YSc3Zn4 [P4/mmm]; GGA-PBEsol; electrical resistivity at 300 K 47 uOhm cm
La2NiCu [Amm2]; GGA-PBEsol; electrical resistivity at 300 K 90 uOhm cm
CaZrSb [P4/nmm, tetragonal]; r²SCAN; electrical resistivity at 300 K 26 uOhm cm
CaLaS2 [P4/mmm, tetragonal]; GGA-PBEsol; electrical resistivity at 300 K 13 uOhm cm
Y2LiSi2 [P4/mbm, tetragonal], on the lattice of Y2IrSi2; GGA-PBEsol; electrical resistivity at 300 K 30 uOhm cm
tau-MnAl [P4/mmm]; GGA-PBEsol; electrical resistivity at 300 K 14 uOhm cm
La3SnTe2 [Immm, orthorhombic]; PBEsol+SOC; electrical resistivity at 300 K 29 uOhm cm
TiHfCN [I-4m2, tetragonal]; GGA-PBEsol; electrical resistivity at 300 K 18 uOhm cm
Sc5As4Se [Immm, orthorhombic]; r²SCAN; electrical resistivity at 300 K 18 uOhm cm